Calculated properties

AlAsSZn (R3m)
functional: HSEsol
magnetization M: 0.00 μB/atom

SrPt4Ge12 (Im-3)
functional: r²SCAN
plasma frequency: 3.46 eV
√⟨v_F²⟩: 4.20 ×10⁵ m/s
resistivity–mean free path product (ρλ): 19.2 ×10⁻¹⁶ Ω m²

film of largely disordered Ir3Pb on ZrO2
functional: r²SCAN
remark: a learned potential made the glass
vacuum work function of the separated metal slab: 4.337 eV
unrelaxed work of separation: 1.004 J/m²

Cu2Se3SiTeZn (Cm), for T = 600 K
functional: r²SCAN
κ_L: 2.4 W/m-K
lattice contribution to thermal conductivity in the isotopically pure limit: 2.4 W/m-K
lattice thermal conductivity including grain-boundary scattering (100 nm grains): 1.4 W/m-K
lattice thermal diffusivity (D_lat): 1.3 mm²/s
volumetric specific heat at constant volume: 1.82 MJ/(m³ K)
heat-capacity-weighted anharmonic phonon linewidth as a percentage of frequency: 5.1